HSE06 gives trigonal MoWSe₂S₂ in P3̄m1 a high-frequency dielectric constant of 11.4, a RI of 3.38, a Δn of 1.382, a reflectivity below the band gap of 0.295 and an electronic polarizability volume of 21.5 Å³ per formula unit.

WC predicts that rhombohedral BiTlF₄ in R3̄m has a CBM effective mass of 0.66 m0.

r2SCAN+rVV10 predicts that hexagonal La₃BaS₄ in P6₃/mmc has an atomic volume of 26.7 Å³/atom.

r2SCAN with HSE06 band edges predicts that crystalline Nb₃Re deposited on ZrO₂, with 4.5 O/nm² at the interface (remark: a learned potential made the glass; doubtful) has a p-type Schottky barrier height of 3.962 eV.

HSE06 gives monoclinic Mg₄SiS₆ in Cc a calculated minimum vertical gap between the valence and conduction bands of 3.81 eV.

r2SCAN+U gives double perovskite WNiCa₂O₆ a mean free path at which the normalized cumulative κph reaches 0.5 at 300 K in r²SCAN+U BTE calculations of 33.4 nm and a four-phonon scattering fraction for heat-carrying modes at 300 K from the Boltzmann transport equation with r2SCAN+U of 6.1 %.

HSE06 predicts that Ru on W's site in 2H-WS2 in P63/mmc has a zero-phonon line energy E_ZPL for capture of an electron by the defect with charge +1 of 1.24 eV, a reorganisation energy λ for electron capture by a centre of charge +1 of 0.20 eV, a ⟨ħω⟩ (e⁻ capture, initial q = +1) of 20 meV, a lower bound on the HR factor for electron capture at charge +1 of 10.4, a classical nonradiative multiphonon (NMP) barrier for electron capture in charge state +1 of 1.31 eV and a peak photon energy emitted if electron capture by the +1 charge state is radiative of 1.03 eV.

r²SCAN predicts that rhombohedral TiSrH₄ in R3̄m (6 GPa) has a frequency of the lowest Γ-point optical mode (negative values denote imaginary frequencies) of 135.9 cm-1.

r²SCAN predicts that monoclinic Zn₂Ba₂P₂O in C2/m (temp. 300 K) has an intragrain lattice thermal conductivity along a for a grain size of 100 nm of 1.9 W m⁻¹ K⁻¹, a lattice thermal conductivity along the b axis within a single 100 nm grain of 2.6 W m⁻¹ K⁻¹ and a lattice thermal conductivity along the c axis within a single 100 nm grain of 1.6 W m⁻¹ K⁻¹.

r2SCAN+U gives CrP4O12 in C2/c a stiffness matrix element C46 of -3.9 GPa.

GW (G₀W₀@r2SCAN) gives monoclinic Fe₅O₈ in C2/m a magnitude of the valence-band-edge exchange splitting of 0.28 eV, an energy separation between the spin-up and spin-down conduction band minima of 0.32 eV, a quasiparticle residue at the top of the valence band of 0.71 and a quasiparticle weight at the conduction band minimum of 0.68.

r²SCAN predicts that Ag3InHfO5 in Cc has a magnetic moment of 0.00 μB/atom.

r²SCAN gives cubic Sn₃Eu in Pm3̄m an atomic volume of 26.9 Å³/atom.

r²SCAN predicts that cubic OsPaK₂O₆ in Fm3̄m has a Curie–Weiss temperature of -511 K.

PBEsol gives GeSi2 in P-3m1 an atomic volume of 21.0 Å³/atom.

r²SCAN gives tetragonal Ti₆CSb₂ in I4/mmm an atomic volume of 16.2 Å³/atom.

PBEsol predicts that In4CO4 in Cmc21 has a CBM effective mass of 0.16 m0.

r2SCAN+rVV10 gives rhombohedral Bi₂CaO₄ in R3̄m a 6s-projected electron count per Bi site in the occupied bands of 1.7, a barycentre of the filled part of the Bi 6s band referenced to the valence band edge Ev of -8.20 eV, a 6p-projected electron count per Bi site in the occupied bands of 1.6, a barycentre of the filled part of the Bi 6p band referenced to the valence band edge Ev of -3.12 eV, a 2p-projected electron count per O site in the occupied bands of 5.1 and a barycentre of the filled part of the O 2p band referenced to the valence band edge Ev of -1.98 eV.

r2SCAN+rVV10 gives cubic BP(100) covered by cubic SrTe(100), coincidence cell 2 a shortest nearest-neighbor distance across the interface of 2.82 Å.

r2SCAN+rVV10 with HSE06 band edges gives interstitial Se in Mg2Cd3Se5 in I-4m2 a (2+/1+) double donor level above the valence band of 0.08 eV, a (2+/1+) double donor level below the conduction band of 2.17 eV, a (1+/0) donor level above the valence band of 0.46 eV and a (1+/0) donor level below the conduction band of 1.79 eV.

PBEsol gives monoclinic HgCdZn₂S₃Se in Pm (biaxial ε∥ = -2.4%, (001) plane) a frequency of the lowest Γ-point optical mode (negative values denote imaginary frequencies) of 20.74 cm-1.

HSE06 predicts that orthorhombic Al₂EuSe₂S₂ in Cccm has a calculated Eg of 3.09 eV.

optB88-vdW predicts that rhombohedral Bi₄Ir₄TeSe₃ in R3 has a frequency of the lowest Γ-point optical mode (negative values denote imaginary frequencies) of 74.72 cm-1.

r²SCAN gives rhombohedral YGd₃O₆ in R3̄ a Néel temperature of 5.1 K, a mean-field transition temperature TMF of 11 K, a Curie–Weiss temperature of -17 K, a magnon bandwidth of 0.90 meV, a spin-wave velocity along the fastest direction of 0.29 km s⁻¹ and a min. magnon speed of 0.17 km s⁻¹.